At the HSE06 level, the (11-2) CaCr(PO4)2 surface (No. 12) (terminated by O over O, from the bulk band edges) shows a surface ionisation energy of 8.9 eV. At the r²SCAN+rVV10 level, Cmcm NiB(010) on top of P-3m1 Ba5Nb4O15(0001) shows a closest atomic contact across the interface of 2.86 Å and an interface dipole potential of 1.34 eV. According to r²SCAN+SOC, holes in BaAu2P4 (No. 70) (remark: The undoped crystal's own electrons and holes change the coefficient by 10 μV/K or more up to 10¹⁸ per cm³ at 600 K and up to 10¹⁹ at 900 K, and the second set's often at heavier doping and lower temperature too. Those values hang on the gap, and on giving electrons and holes the same relaxation time. r2SCAN usually makes a gap too narrow. HSE06 gives these bands a gap of 0.74 eV) has a thermoelectric power at 600 K and a carrier density of 1e+18 cm⁻³ of 360 uV/K, a thermoelectric power at 600 K and a carrier density of 1e+19 cm⁻³ of 380 uV/K, a thermoelectric power at 600 K and a carrier density of 1e+20 cm⁻³ of 190 uV/K and a thermoelectric power at 600 K and a carrier density of 1e+21 cm⁻³ of 42 uV/K. At the HSE06 level, YTi2N3 (No. 139) shows a lowest optical-branch frequency at the BZ center (negative for an imaginary mode) of 174.0 cm^-1.